Simulation summary

formula, symmetry, theory, remark, bulk-to-shear modulus ratio, P-wave velocity V_P [km/s], v_t [km/s], average sound velocity [km/s], Debye temperature [K], minimum lattice thermal conductivity κ_min [W/(m·K)]
ScZr₃Ni₂ intermetallic, "Pmc2₁, No. 26", r²SCAN, "metallic, and in good metals electrons carry most of the heat", 2.81, 4.88, 2.40, 2.69, 300, 0.75
Mn₂PtAl intermetallic, "I-4m2, No. 119", r²SCAN, "metallic, and in good metals electrons carry most of the heat", 1.97, 4.85, 2.67, 2.97, 364, 0.96
scandium indium silicide (Sc₆InSi₂), "Immm, No. 71", r²SCAN, "metallic, and in good metals electrons carry most of the heat", 1.58, 6.18, 3.62, 4.01, 431, 0.97
MnGeSe₃, "R-3, No. 148", r²SCAN+rVV10, "metallic, and in good metals electrons carry most of the heat", 2.55, 3.24, 1.64, 1.84, 194, 0.45
strontium zinc bismuth arsenide (Sr₂ZnBiAs), "Cmc2₁, No. 36", r²SCAN+rVV10, -, 1.43, 3.59, 2.16, 2.39, 228, 0.45
B2S3, Cc, r²SCAN, -, 1.16, 8.20, 5.19, 5.71, 701, 1.8
MgZn₂Al₃ intermetallic, "Immm, No. 71", r²SCAN, "metallic, and in good metals electrons carry most of the heat", 2.42, 5.44, 2.81, 3.15, 363, 0.93
titanium carbide (Ti₄C₃), "R-3m, No. 166", r²SCAN, "metallic, and in good metals electrons carry most of the heat", 2.51, 7.78, 3.97, 4.45, 586, 1.7